Simulation summary

Calculations on AlGaZn$_{6}$ [Amm2] with r2SCAN (remark: doubtful: it includes the strain energy of another functional's geometry) yield an energy relative to the P4/mmm order of -0.692 meV/atom.
With HSEsol, we obtain for Al$_{4}$CuIr$_{3}$ [I4/mmm] (I4/mmm atomic arrangement with 50% mixed pairs) (remark: doubtful: it includes the strain energy of another functional's geometry) an energy relative to the P4/mmm order of 4.562 meV/atom.
Calculations on Al$_{4}$NiPtCu$_{2}$ [Pmmm] with LDA (remark: doubtful: it includes the strain energy of another functional's geometry) yield an energy relative to the P4/mmm order of 13.36 meV/atom.